Calculated properties

When Mg MOF-74 with Zn on 1 of six sites and Cl on its rings is calculated with PBE-D4, the binding of PH3 is 78.2 kJ/mol, the density is 1.21 g/cm³, the largest sphere that fits is 9.63 Å and the largest sphere that passes is 8.3 Å.